Calculated properties

1. Zn2LaSbAs (space group P4/nmm, tetragonal): r²SCAN conventional cell volume (10 atoms) 227.5 Å³, volume per atom 22.75 Å³
2. Bi9Cd4Sr9 (space group Pbam, orthorhombic): HSE06 conventional cell volume 1547 Å³, number of atoms in the cell 44